First-principles data

r2SCAN+rVV10 gives amorphous As37Se34Te29 (remark: a learned potential made the glass) a high-frequency relative permittivity (ε_∞) of 11.5 and a static dielectric constant of 18.0.
r2SCAN+rVV10 predicts that non-crystalline Ge14Sb20Se66 (remark: a learned potential made the glass) has a high-frequency relative permittivity (ε_∞) of 8.17 and a static dielectric constant of 16.1.
r2SCAN+rVV10 predicts that amorphous Sb40Ge8Se52 (remark: a learned potential made the glass) has a high-frequency relative permittivity (ε_∞) of 11.9 and a static dielectric constant of 32.8.
r2SCAN+rVV10 gives amorphous Zn42Sn31Zr22In5 oxide (remark: a learned potential made the glass) a high-frequency relative permittivity (ε_∞) of 4.36 and a static dielectric constant of 17.3.
r2SCAN+rVV10 predicts that non-crystalline Zn0.78In0.14Sn0.08O1.15 (remark: a learned potential made the glass) has a high-frequency relative permittivity (ε_∞) of 4.34 and a static dielectric constant of 13.4.
r2SCAN+rVV10 predicts that non-crystalline Ta0.72Ba0.28O2.08 (remark: a learned potential made the glass) has a high-frequency relative permittivity (ε_∞) of 3.88 and a static dielectric constant of 16.9.
r2SCAN+rVV10 gives non-crystalline Al0.62La0.29Si0.09O1.545 (remark: a learned potential made the glass) a high-frequency relative permittivity (ε_∞) of 3.19 and a static dielectric constant of 13.2.
r2SCAN+rVV10 gives non-crystalline Ta0.58Bi0.19Ti0.16Hf0.07O2.195 (remark: a learned potential made the glass) a high-frequency relative permittivity (ε_∞) of 4.60 and a static dielectric constant of 24.3.
r2SCAN+rVV10 predicts that non-crystalline Ge0.1Te0.9O2 (remark: a learned potential made the glass) has a high-frequency relative permittivity (ε_∞) of 4.58 and a static dielectric constant of 23.1.
r2SCAN+rVV10 predicts that amorphous Zr51Al37La12 oxide (remark: a learned potential made the glass) has a high-frequency relative permittivity (ε_∞) of 3.97 and a static dielectric constant of 17.6.